Task: estimate the GGA-PBEsol result for Laves phase KBi2.
Answer: electrical resistivity of a square nanowire 8 nm wide at 300 K 46.5 μΩ-cm

Q: What does r²SCAN give for Mg4Ni3O8 in I4/mmm?
A: The maximum magnetic moment on an individual atom is 1.56 μ_B, the spontaneous magnetization is 0.00 T and the energy of the lowest non-ferromagnetic order relative to the ferromagnetic state is -197 meV per magnetic atom.